compound	space group	theory	share of the crystal's semilocal gap that the face keeps [%]
GaGeSe	R-3m, rhombohedral	derived from a search for surface states (r2SCAN)	100
SrCuSeF	P4/nmm	derived from a search for surface states (r2SCAN)	79